PaO(IO4) in Pna21 | DFT-r2SCAN (remark: without LO-TO splitting) | highest optical phonon frequency at Γ 801 cm-1